Calculated properties

DFT (PBEsol) gives PbGeSO6 in P312 (remark: without LO-TO splitting) a highest phonon wavenumber at q = 0 (without LO–TO splitting) of 762 cm-1.
DFT (r2SCAN) predicts that C12H19BiN2O4S in Pc has a bandgap (r2SCAN, SOC not included) of 4.27 eV.
DFT (r2SCAN) predicts that NbO4Sc in #88 has an average volume per atom of 10.9 Å3/atom.
DFT (r2SCAN) gives Mo6TaTi in #123 an electric field gradient Vzz at Ti of 0.19 ×10²¹ V/m², a η of the EFG at Ti of 0.00, a Ti quadrupolar coupling constant CQ (absolute value) of 1.14 MHz, a position of the highest-frequency peak in the titanium NQR spectrum of 0.244 MHz, an electric field gradient Vzz at Ta of -1.01 ×10²¹ V/m² and a η of the EFG at Ta of 0.00.